filled Ti2Ni-type Cu2Zr4O
functional: r2SCAN+rVV10
volume of the conventional unit cell (Z = 16): 1830 Å³